When Mg5S4Se (I4/mmm) is calculated with DFT-r2SCAN, the lowest zone-center optical phonon frequency (negative if imaginary) is 84.92 cm⁻¹, the mean coefficient of linear thermal expansion at room temperature is 15.49 10⁻⁶/K, the Grüneisen coefficient at a temperature of 300 K is 1.727, the constant-pressure heat capacity at room temperature is 232.4 J/(mol K) and the S_298.15 is 273.5 J/(mol K). When BaCu3Sb2 (C2/m) is calculated with DFT-r2SCAN, the energy above the convex hull is 44 meV per atom, the cohesive energy E<sub>c</sub> is 3.55 eV/atom, the DOS(E<sub>F</sub>) is 0.27 per eV per atom, the bare Sommerfeld coefficient is 3.84 mJ/(mol K²), the mass per unit volume is 7.06 g cm⁻³ and the ΔH<sub>f</sub> (incl. SOC) is -0.413 eV/atom. When ScNbC<sub>2</sub> (No. 166) is calculated with DFT-r2SCAN, the energy above the convex hull is 0.0 meV per atom, the cohesive energy E<sub>c</sub> is 7.17 eV/atom, the DOS(E<sub>F</sub>) is 0.13 per eV per atom, the bare Sommerfeld coefficient is 1.24 mJ/(mol K²) and the mass per unit volume is 5.71 g cm⁻³. We ran DFT-r2SCAN on Li4OsH6 (R-3c) and found that its isochoric molar heat capacity at 50 K is 21 J/(mol K), its isochoric molar heat capacity at 100 K is 54 J/(mol K), its isochoric molar heat capacity at 200 K is 110 J/(mol K), its isochoric molar heat capacity at 298 K is 148 J/(mol K), its isochoric molar heat capacity at 600 K is 211 J/(mol K) and its isochoric molar heat capacity at 1000 K is 243 J/(mol K). We ran PBEsol+DMFT on IrCo<sub>7</sub>Ni<sub>2</sub> (No. 12) and found that its Sommerfeld parameter γ is 127.5 mJ/(mol K²). When YCo<sub>2</sub>Sn<sub>2</sub> (No. 11) is calculated with DFT-r2SCAN, the energy above the convex hull is 161 meV per atom, the cohesive energy E<sub>c</sub> is 4.24 eV/atom, the DOS(E<sub>F</sub>) is 0.49 per eV per atom, the bare Sommerfeld coefficient is 5.80 mJ/(mol K²), the mass per unit volume is 7.64 g cm⁻³ and the ΔH<sub>f</sub> (incl. SOC) is -0.222 eV/atom. When PuBi<sub>2</sub> (No. 63) is calculated with r2SCAN+rVV10, the energy above the convex hull is 0.0 meV per atom, the cohesive energy E<sub>c</sub> is 3.50 eV/atom, the DOS(E<sub>F</sub>) is 0.88 per eV per atom, the bare Sommerfeld coefficient is 6.21 mJ/(mol K²), the mass per unit volume is 12.4 g cm⁻³ and the ΔH<sub>f</sub> (incl. SOC) is -0.522 eV/atom. Experiment gives PuBi2 (phase not stated) a formation enthalpy of -126 kJ/mol, or -0.4353 eV/atom (298 K). When monoclinic Th2IrI2 (C2/m) is calculated with r2SCAN+rVV10, the energy above the convex hull is 0.0 meV per atom, the cohesive energy E<sub>c</sub> is 5.92 eV/atom, the DOS(E<sub>F</sub>) is 0.53 per eV per atom, the bare Sommerfeld coefficient is 6.25 mJ/(mol K²), the mass per unit volume is 8.98 g cm⁻³ and the ΔH<sub>f</sub> (incl. SOC) is -1.267 eV/atom. We ran r2SCAN, harmonic, at constant volume on Cd<sub>2</sub>Ge<sub>2</sub>As<sub>3</sub>N (No. 5) and found that its harmonic heat capacity C<sub>V</sub> at 298 K (r2SCAN) is 180.0 J/(mol K). When LaHfGe<sub>3</sub> (No. 194) is calculated with DFT-r2SCAN, the energy above the convex hull is 0.0 meV per atom, the cohesive energy E<sub>c</sub> is 5.15 eV/atom, the DOS(E<sub>F</sub>) is 0.23 per eV per atom, the bare Sommerfeld coefficient is 2.75 mJ/(mol K²), the mass per unit volume is 8.12 g cm⁻³ and the ΔH<sub>f</sub> (incl. SOC) is -0.763 eV/atom. When SnGe<sub>2</sub>O<sub>6</sub> (No. 15) is calculated with DFT-r2SCAN, the vibrational entropy at 50 K is 12.6 J/(mol K), the vibrational entropy at 100 K is 44.1 J/(mol K), the vibrational entropy at 200 K is 111.6 J/(mol K), the vibrational entropy at 298 K is 168.3 J/(mol K), the vibrational entropy at 600 K is 297.0 J/(mol K) and the vibrational entropy at 1000 K is 404.1 J/(mol K). We ran DFT-r2SCAN on TiVNi (No. 129) and found that its energy above the convex hull is 57 meV per atom, its cohesive energy E<sub>c</sub> is 4.88 eV/atom, its DOS(E<sub>F</sub>) is 0.83 per eV per atom, its bare Sommerfeld coefficient is 5.91 mJ/(mol K²) and its mass per unit volume is 6.50 g cm⁻³. We ran r2SCAN+rVV10 on melt-quenched amorphous Zr-Hf-Ba-O-N (cation ratio Zr:Hf:Ba = 54:38:8, N/(N+O) = 0.5) (remark: a learned potential made the glass) and found that its vibrational entropy S<sub>vib</sub> at room temperature is 2.49 k_B per atom and its zero point energy E<sub>ZP</sub> is 66.0 meV per atom. When Sr<sub>3</sub>YAg<sub>4</sub> (No. 123) is calculated with DFT-r2SCAN, the energy above the convex hull is 56 meV per atom, the cohesive energy E<sub>c</sub> is 2.87 eV/atom, the DOS(E<sub>F</sub>) is 0.84 per eV per atom, the bare Sommerfeld coefficient is 15.76 mJ/(mol K²) and the mass per unit volume is 5.80 g cm⁻³. When Ti<sub>3</sub>VAl<sub>2</sub>N<sub>2</sub> (No. 164) (0% unlike-species pairs, P-3m1 ordering) is calculated with PBEsol+DMFT, the Sommerfeld parameter γ is 11.392 mJ/(mol K²). We ran PBEsol+DMFT on LaNi2GeSb (P4/nmm) and found that its Sommerfeld parameter γ is 6.790 mJ/(mol K²).